Computed values

compound, symmetry, case, method, remark, result
Sc2RuGa, #123, -, r2SCAN meta-GGA, -, absorption of a small sphere in water (400 to 700 nm) 14 μm²/μm³; absorption of a small sphere in water (700 to 1350 nm) 5.7 μm²/μm³
V3GaN, #63, -, r2SCAN meta-GGA, "The state that began with all its spins parallel has lost its moments, and lies 3.8 meV per spin above this order in r2SCAN, which is far less than parallel spins do in the model. So its spins don't follow the model, and none of these values can be relied on", Neel temperature 116 K; mean field temperature 168 K; magnon bandwidth 264 meV
BaMn2F6, #162, (2-1-12)-oriented surface, r²SCAN+U, -, surface energy 0.44 J/m²
"non-crystalline gallium-antimony-selenium (24 at.% Ga, 18 at.% Sb and 58 at.% Se)", -, -, r²SCAN+rVV10, a learned potential made the glass; this method failed its lab check; its conductivities tend to be low, Allen-Feldman thermal conductivity (600 K) 0.188 W/(m K)
Ti2Ge2O7, #12, -, MACE-MPA-0 (machine-learned potential), doubtful: it relaxed to a cell whose proportions differ from the given one's by over 8%, bulk modulus 147 GPa
V5Cr6Mn, #65, -, r2SCAN meta-GGA, -, site moments (Mn) -2.91 μB
Zr4CP3, #221, -, r2SCAN meta-GGA, doubtful: the cell and its end members may not have kept one structure, energy of mixing from ZrC and ZrP in the Fm-3m structure 172.6 meV/atom
La2CrCoO6, #148, -, MACE-MPA-0 (machine-learned potential), -, volume 12.1 Å³ per atom